DFT results

crystal	symmetry	system	theory	result
Y2HfN3	Fddd	-	r²SCAN	bulk modulus 204 GPa
La2ScSbO7	Imma	valence-band holes	r2SCAN+SOC	(PF/τ)_max (300 K) 7.3 ×10¹⁰ W/(m K² s); (PF/τ)_max (600 K) 15 ×10¹⁰ W/(m K² s); (PF/τ)_max (900 K) 19 ×10¹⁰ W/(m K² s)